- Cu2HgSiSe3S [Cm]: DFT-r2SCAN specific heat capacity at constant volume c<sub>V</sub> (T = 298 K) 0.296 kJ/(kg K)
- Ca<sub>6</sub>SnO<sub>8</sub> [Fm-3m]: DFT-r2SCAN specific heat capacity at constant volume c<sub>V</sub> (T = 298 K) 0.629 kJ/(kg K)